DFT results

1. GaSc (I4<sub>1</sub>/amd): DFT-r2SCAN Sc-3d N(E<sub>F</sub>) per eV per Sc atom 1.08, Ga-4s N(E<sub>F</sub>) per eV per Ga atom 0.013, Ga-4p N(E<sub>F</sub>) per eV per Ga atom 0.29